InRh2NiC (P4/mmm) / r²SCAN / mean atomic volume 13 Å³ per atom
Sc4AlSnN (Cmcm) / r²SCAN / average volume of scandium atoms by Bader partitioning 12.3 Å³ / average volume of aluminum atoms by Bader partitioning 37.1 Å³ / average volume of tin atoms by Bader partitioning 40.2 Å³ / average volume of nitrogen atoms by Bader partitioning 14.0 Å³
ScHf2Zr4Ti (P4/mmm) / r²SCAN / calculated band gap including spin-orbit coupling 0.00 eV
Al5C3N(0001) covered by monoclinic MoTe2(001) / r2SCAN+rVV10 (remark: this method failed a lab check: work of separation) / W_sep 0.377 J/m2
Pm-3m PrCd(100) on I41md NbP(001) / r2SCAN+rVV10 / minimum distance across the interface d_min 3.07 Å
Sc3TiBi2P2 (P3m1) / r²SCAN / lowest zone-center optical phonon frequency (negative if imaginary) 57.46 cm-1
TlBi8In2RhTa4O28 (P1) / HSE06 / calculated band gap E_g 3.2 eV
CuGaOS (P21/c), missing sulfur atom, in the growth limit that most favours this defect / r2SCAN with HSE06 band edges (remark: further charges may be stable) / defect formation energy at mid-gap 1.53 eV
Ag2HgGeSe2S2 (C2) / r2SCAN+rVV10 / shear modulus G 12.9 GPa / elastic modulus (E) 34.9 GPa / Poisson's ratio 0.36 / calculated density 6.15 g/cm3 / bulk modulus −V(∂P/∂V) 39.6 GPa / universal anisotropic index 0.88
RbCu2Ga3O6 (R-3m) / r²SCAN / magnetization M 0.0 Bohr magnetons per atom
Pb2CdSnSe4 (R-3m), neutral interstitial copper atom, pure-element reservoirs, 32-atom supercell / PET-OMAD-S (machine-learned potential) / formation enthalpy 0.7 eV
Ba2Mg3H10 (C2/m), p-type transport / r2SCAN with spin–orbit coupling / absolute Seebeck coefficient S(T = 900 K) at doping level N = 1e+18 cm⁻³ 759 uV/K / absolute Seebeck coefficient S(T = 900 K) at doping level N = 1e+19 cm⁻³ 561 uV/K / absolute Seebeck coefficient S(T = 900 K) at doping level N = 1e+20 cm⁻³ 362 uV/K / absolute Seebeck coefficient S(T = 900 K) at doping level N = 1e+21 cm⁻³ 162 uV/K
RuAl(111) covered by Pt3Ge2(001) / r2SCAN+rVV10 / W_sep 4.13 J/m2 / minimum distance across the interface d_min 2.45 Å / junction contact potential 0.203 eV
Al6Ge5 (R-3c), (10-11)-oriented surface, outermost layer Al, subsurface Al and Ge, from the bulk band edges / HSE06 / surface ionization potential (IP) 4.6 eV
CrAs (P63/mmc) / r²SCAN / E_f -0.4 eV atom⁻¹
HfTa2Mo (Immm) / r²SCAN / average volume of hafnium atoms by Bader partitioning 15.0 Å³ / average volume of tantalum atoms by Bader partitioning 19.0 Å³ / average volume of molybdenum atoms by Bader partitioning 20.1 Å³